DFT results

Crystal, Symmetry, Method, Formation energy [eV/atom], lab value
Ge1 Se5 Sr4, "I4, No. 79", HSE06, -1.81, -
lithium plutonium tin sulfide Li3Pu3SnS8, "R-3m, No. 166", r²SCAN, -1.62, -
C6HF3N4, "P2_12_12_1, No. 19", r2SCAN+rVV10, -0.32, -
silver tantalum sulfide AgTa3S6, "P6_3/mcm, No. 193", r²SCAN, -1.09, -
rubidium rhodium hydride Rb3Rh2H9, "P6_3/mmc, No. 194", r²SCAN, -0.35, -
intermetallic CdZn8, "I4/mmm, No. 139", MACE-MPA-0 (machine-learned potential), 0.04, -
Ba1 Ga4 O12 Sb2, "I4/m, No. 87", r²SCAN, -2.09, -
In11S16, P-4m2, r²SCAN, -0.74, -
pyrochlore Cd2Os2O7, -, r²SCAN, -1.24, -
intermetallic SrAu3Al2, "Pnma, No. 62", r²SCAN, -0.70, -
intermetallic Au4In3Sn3, "P3m1, No. 156", r²SCAN, -0.20, -
cesium europium bromide Cs4EuBr6, "R-3c, No. 167", r2SCAN+rVV10, -2.13, -
cobalt beryllium silicide Co2Be9Si, "P-4m2, No. 115", r²SCAN, -0.22, -
potassium rhodium sulfide KRhS2, "P-3m1, No. 164", r2SCAN+D3(BJ)-ATM, -1.02, -
spinel MgCr2O4, -, PBEsol, -2.24, formation enthalpy -426.3 kcal/mol (298 K)
cesium tin chloride Cs3Sn2Cl7, "I4/mmm, No. 139", r2SCAN+rVV10, -1.80, -